Calculated properties

- Ca9In3N2 (space group P-3m1, trigonal): DFT (r2SCAN) average Bader volume of Ca 16.5 Å³, average Bader volume of In 58.8 Å³, average Bader volume of N 20.2 Å³
- La6Sb3As2Se (space group C2/m, monoclinic): r2SCAN+rVV10 average Bader volume of La 23.8 Å³, average Bader volume of Sb 43.1 Å³, average Bader volume of As 37.0 Å³, average Bader volume of Se 35.4 Å³
- TiTcRhSn (space group F-43m, cubic): DFT (r2SCAN) average Bader volume of Ti 9.6 Å³, average Bader volume of Tc 18.2 Å³, average Bader volume of Rh 18.5 Å³, average Bader volume of Sn 16.0 Å³
- MnFeCl5 (space group C2/c, monoclinic): r2SCAN+U+rVV10 average Bader volume of Mn 11.2 Å³, average Bader volume of Fe 11.4 Å³, average Bader volume of Cl 31.8 Å³
- Ba11Sb10 (space group Immm): r2SCAN+rVV10 average Bader volume of Ba 30.7 Å³, average Bader volume of Sb 48.7 Å³
- Y3Mg3Rh2Pt (space group P-62m, hexagonal): DFT (r2SCAN) average Bader volume of Y 16.6 Å³, average Bader volume of Mg 7.1 Å³, average Bader volume of Rh 36.8 Å³, average Bader volume of Pt 42.2 Å³
- Fr2KVF6 (space group R-3m, rhombohedral): r2SCAN+U average Bader volume of Fr 36.9 Å³, average Bader volume of K 18.3 Å³, average Bader volume of V 7.7 Å³, average Bader volume of F 15.2 Å³
- B2Cl4 (space group Pbca, orthorhombic): r2SCAN+rVV10 average Bader volume of B 5.4 Å³, average Bader volume of Cl 31.5 Å³
- LiBe2AlSe4 (space group I-42m, tetragonal): DFT (r2SCAN) average Bader volume of Li 3.4 Å³, average Bader volume of Be 2.5 Å³, average Bader volume of Al 6.2 Å³, average Bader volume of Se 35.9 Å³
- CsCaH2F (space group P4/mmm): DFT (r2SCAN) average Bader volume of Cs 35.1 Å³, average Bader volume of Ca 13.5 Å³, average Bader volume of H 14.9 Å³, average Bader volume of F 16.7 Å³
- Mg9InGa2 (space group P4/mmm, tetragonal): DFT (r2SCAN) average Bader volume of Mg 10.3 Å³, average Bader volume of In 52.8 Å³, average Bader volume of Ga 51.6 Å³
- ZnInAlTe4 (space group I-4, tetragonal): r2SCAN+rVV10 average Bader volume of Zn 17.2 Å³, average Bader volume of In 24.1 Å³, average Bader volume of Al 8.6 Å³, average Bader volume of Te 43.2 Å³